First-principles data

| Compound | Space group | System | Method | Remark | Result |
|---|---|---|---|---|---|
| ordered ZnS₀.₅Te₀.₅ | R3m | +1.8% shear strain between [0001] and [1-100] | PET-OMat-S (machine-learned potential) | - | frequency of the lowest Γ-point optical mode (negative values denote imaginary frequencies) 34.43 cm^-1 |
| CsPbBr₃ | P4/mbm | -1% uniaxial strain along [001] | r²SCAN+D3(BJ) | - | electron band mass 0.24 mₑ |
| AgCuIn₂S₂Te₂ | C2 | - | PET-OMAD-S+D3(BJ) (machine-learned potential) | - | volume per atom 25.5 Å³/atom |
| melt-quenched amorphous 71SnO₂–29ZrO₂ (mol%) | - | - | r²SCAN+rVV10 | a learned potential made the glass | density 6.189 g cm⁻³; Young's modulus 132.252 GPa; average number of nearest neighbors per cation 6.074; average nearest-neighbor bond length 2.092 angstrom; formation energy per atom (E_form) -2.279 eV per atom |